DFT results

IrWO4 (I41md, No. 109) was studied in PET-OMat-S (machine-learned potential), where its unit cell volume equals 276.8 Å³ and its number of atoms in the cell equals 24.

In5PAs4 (I-4, No. 82) was studied in PET-MAD-S 1.6+D3(BJ) (machine-learned potential), where its cell volume V equals 548.7 Å³ and its number of formula units Z equals 2.

Within HSE06, ordered ZrTa1.5Nb0.5N (P4mm, No. 99) is found to have a unit cell volume (8 atoms) of 122.5 Å³.

Ca3Au2Bi2 (Cmmm, No. 65) was studied in r2SCAN+rVV10, where its cell volume (14 atoms) equals 369.0 Å³.